Compound & Space group & System & Method & Remark & Result \\
\hline
Co$_{5}$PdS$_{8}$ & F-43m & - & r²SCAN & - & interband part of Im ε(ω) at a photon energy of 0.5 eV 32; interband part of Im ε(ω) at a photon energy of 0.75 eV 53; interband part of Im ε(ω) at a photon energy of 1 eV 21; interband part of Im ε(ω) at a photon energy of 1.25 eV 13; interband part of Im ε(ω) at a photon energy of 1.5 eV 12; interband part of Im ε(ω) at a photon energy of 2 eV 15 \\
Cs3CePm3S8 & R-3m & - & HSE06 & 4f levels left out & calculated minimum direct band gap 2.49 eV \\
ordered Sn$_{0.5}$Si$_{0.5}$O$_{2}$ & Cmmm & [001]–[010] shear strain: +4.5% & PBEsol & without LO-TO splitting & top zone-centre optical mode 827 1/cm \\
Ba$_{5}$P$_{2}$Sb$_{2}$ & Cc & - & PET-OMAD-S (machine-learned potential) & - & Voigt–Reuss–Hill shear modulus 14.11 GPa; Hill-averaged Young's modulus 36.88 GPa; highest phonon frequency at q = 0 for the cell used in the calculation 267.8 1/cm; ΔH$_{mix}$ relative to Ba$_{5}$P$_{4}$ (Cmce) and Ba$_{5}$Sb$_{4}$ (Cmce) 27.65 meV atom⁻¹; ν$_{VRH}$ 0.307; v$_{L}$ (polycrystal) 3.133 km s⁻¹ \\
Cd$_{2}$InLiTe$_{4}$ & I-42m & - & r2SCAN+rVV10 & - & lattice contribution to the thermal conductivity at 300 K, maximized over direction (Boltzmann equation, r2SCAN functional) 3.65 W m⁻¹ K⁻¹ \\
Cl$_{6}$CsMn$_{2}$Tl & C2/c & - & r2SCAN+U+rVV10 shifted to the HSE06 gap & - & RI (long-wavelength limit) 1.76; high-frequency dielectric constant 3.10; n(589 nm) 1.79; Δn(λ → ∞) 0.032; double refraction for 589 nm light 0.034; Abbe number 31 \\
LaSiY & I4/mmm & - & r²SCAN & - & shear modulus G 35.8 GPa; elastic modulus 89.0 GPa; transverse contraction ratio 0.24; mass per unit volume 5.00 g/cm3; bulk modulus (K) 57.5 GPa; universal anisotropy factor A$_{U}$ 0.26 \\
BaO$_{6}$PuTi & P-31c & - & r2SCAN+U & - & EFG tensor eigenvalue V$_{zz}$ for Ba -8.26 ×10²¹ V/m²; EFG asymmetry (Ba) 0.00; absolute value of the nuclear quadrupole coupling constant of barium 47.1 MHz; frequency of the uppermost Ba NQR line 23.6 MHz; EFG tensor eigenvalue V$_{zz}$ for Ti -0.28 ×10²¹ V/m²; EFG asymmetry (Ti) 0.00 \\